Simulation summary

* Mg2CdZnSe4 (Pmm2, No. 25): r2SCAN+D3(BJ)-ATM volume of the conventional unit cell 205.0 Å³, number of formula units Z 1
* Ba9Ge4O (I4/m, No. 87): r2SCAN+rVV10 volume of the conventional unit cell 994.3 Å³, number of formula units Z 2
* La3RhZn3Sn2 (P-62m, No. 189): r2SCAN volume of the conventional unit cell (Z = 1) 217.1 Å³
* HfSnO3 (Amm2): r2SCAN+rVV10 volume of the conventional unit cell (10 atoms) 140.8 Å³, volume per atom 14.08 Å³